First-principles data

tetragonal AlHg2CuTe4 (space group I-4) (temperature: 900, bands: hse06, carriers: electrons, doping: 19) was studied in AMSET without the carriers' screening of phonons (r2SCAN's bands fitted to HSE06's, with spin-orbit coupling), where its relative contribution of polar optical phonons to electron scattering in the pure crystal at 900 K equals 94 %, its electron POP scattering rate at 900 K (undoped crystal) equals 72.5 per ps and its AMSET thermopower at n = 10¹⁹ cm⁻³ and T = 900 K equals -159 μV K⁻¹.